Computed values

crystal, symmetry, system, functional, remark, net spin moment [μB/atom]
Mg2MnI6, C2/m, at the lattice parameters of Mg2CaI6, LDA, -, 0.56
layered perovskite K2NiF4, -, -, r²SCAN+U, -, 0.00
Sc4RhCo2Hg, R-3m, -, HSE12, -, 0.35
ZrTiO3, P2_12_12_1, -, r²SCAN+U, -, 0.10
Sc4NiRu2Sn, R-3m, -, r2SCAN, -, 0.09
Ni2Pt, Fmm2, -, r2SCAN, -, 0.67
VTe2, P-6m2, on the lattice of MoTe2, r²SCAN+rVV10, -, 0.33
Sc8C3NSe3, R-3m, -, r2SCAN, -, 0.00
Co3Ir, Imm2, -, r2SCAN, -, 1.50
Fe53Au, R32, -, r2SCAN, -, 2.72
TiTaO3N, P2_1/c, -, r²SCANh, -, 0.00
Ba3P2F4, C222, -, r²SCANh, -, 0.00
KBaScPoO6, F-43m, -, r2SCAN, -, 0.00
CrGa2S4, P-3m1, "2D sheet, 1 layer thick", LDA, -, 0.29
Nb4CoRh5, P-1, -, r2SCAN, -, 0.00
Ba2LaRuO6, C2/m, -, r2SCAN, -, 0.00
V3MnGa, C2/m, -, r2SCAN, -, 0.00
In2SnSe, I-42d, -, r²SCAN+rVV10, -, 0.00
LaCo5P2, Immm, -, r2SCAN, -, 0.30
HgCdTe2, Pna2_1, -, HSE06+D3, -, 0.00
Sc2CoCu, Fm-3m, -, r2SCAN, -, 0.00
SmAlSF4, Amm2, -, r²SCAN+rVV10, 4f moments left out; the magnetic order is undecided, 0.00
Ba2Mn2O5, P1, -, r2SCAN, -, 0.00
RbK2NpF6, P2_1/c, -, r2SCAN, -, 0.40